Crystal  Space group  Method  Result
Y3CuSn2  Pnma  r²SCAN+rVV10  unit cell volume 615.8 Å³; number of formula units Z 4; volume per atom 25.66 Å³
WFeSi  F-43m  DFT (r2SCAN)  unit cell volume 167.4 Å³; number of formula units Z 4